{"formula": "Pd2Si3", "sg": "P63/mmc", "xc": "MS0", "volume of the conventional unit cell (10 atoms) [Å³]": 155.4}
{"formula": "lanthanum cobalt bismuth arsenide La₂Co₄Bi₃As", "sg": "Amm2, No. 38", "xc": "GGA-PBEsol", "unit cell volume [Å³]": 407.1, "number of formula units Z": 2}
{"formula": "Co5F12", "sg": "P-1", "xc": "r²SCAN+U", "unit cell volume [Å³]": 215.4, "number of formula units Z": 1}
{"formula": "Bi₆Te₅Se", "sg": "P3m1, No. 156", "xc": "PET-OMAD-S+D3(BJ) (machine-learned potential)", "volume of the conventional unit cell (Z = 1) [Å³]": 370.6}
{"formula": "SnHgPb₂Te₃Se", "sg": "Pm, No. 6", "xc": "PET-MAD-S 1.6 (machine-learned potential)", "volume of the conventional unit cell (8 atoms) [Å³]": 268.9, "volume per atom [Å³]": 33.61}
{"formula": "Au₁₈Ag₁₂Cu₃Pt₂Pd", "sg": "P-3m1, No. 164", "xc": "r²SCAN", "volume of the conventional unit cell (36 atoms) [Å³]": 602.6}
{"formula": "Sr2CdSe2F2", "sg": "P-4m2", "xc": "LDA", "cell volume [Å³]": 146.8, "number of atoms in the cell": 7}
{"formula": "AgYO2", "sg": "R-3m", "xc": "GGA-PBE", "volume of the conventional unit cell (hexagonal axes) [Å³]": 202.0, "number of atoms in the cell": 12}